Computed values

PET-OMAD, anharmonic (SCPH), on a structure that the potential relaxed and DFT didn't gives AgSn4Te4I (I4/m) (temperature: 600) a vibrational free energy at 600 K by SCPH in a learned potential of -272.8 meV per atom, a vibrational entropy at 600 K by SCPH in a learned potential of 687 J/(mol K) and a temperature from which it is stable by SCPH in a learned potential of 0.0 K.